Simulation summary

| Crystal | Space group | Case | Functional | Result |
|---|---|---|---|---|
| Fe3CrO6 | Cm | - | r2SCAN+U | net magnetic moment 0.20 μB per atom |
| La2ZnTi2O8 | P-4m2 | - | r²SCAN | electron mass (in the ab plane) 0.63 m_e |
| NiMn3Cr2(PO4)6 | P1 | - | r2SCAN+U | net magnetic moment 0.19 μB per atom |
| Sr3Ni2O5 | Immm | at T = 600 K | r2SCAN+U | lattice thermal conductivity within one 100 nm grain (a) 2.3 W/(m K); lattice thermal conductivity within one 100 nm grain (b) 3.6 W/(m K); lattice thermal conductivity within one 100 nm grain (c) 2.0 W/(m K) |
| Ag2GaBSe4 | I-4 | - | r2SCAN + SOC | r2SCAN gap with the coupling 1.32 eV |
| La2CoCu | P2_1/m | - | r²SCAN | formation energy -0.01 eV per atom |
| VIr on Si(001) | - | - | r²SCAN | interface energy 0.55 J/m² |
| Ti6Mn5Ir | Immm | - | r²SCAN | mean Bader charge (Ti) 1.21 e; mean Bader charge (Mn) -0.98 e; mean Bader charge (Ir) -2.33 e |
| Rb4Np3PuO12 | Fmmm | - | r²SCAN | electron mass (along a) 2.4 m_e; electron mass (along c) 9.7 m_e; electron mass (along b) 11 m_e |
| Ag2Sc2USe6 | C2/m | - | HSE | calculated band gap 2.09 eV |
| Ca2MgTeO6 | C2/m | - | HSE06+BSE | binding energy of the lowest direct exciton 0.745 eV; refractive index at 589 nm with excitons 1.969 |
| LiPtBe4 | F-43m | - | r²SCAN | field gradient Vzz (Li) 0.00 ×10²¹ V/m²; field gradient Vzz (Pt) 0.00 ×10²¹ V/m²; field gradient Vzz (Be) -0.28 ×10²¹ V/m²; field gradient's asymmetry (Be) 0.00; quadrupole coupling size (Be) 0.362 MHz; highest NQR line (Be) 0.181 MHz |